| Crystal | Symmetry | Theory | L* (CIELAB colour) | Color coordinate a* | Colour coordinate b* | CIE 1976 a,b chroma |
|---|---|---|---|---|---|---|
| half-Heusler HfIrAs | F-43m | r2SCAN | 71 | 0.00 | -3 | 3 |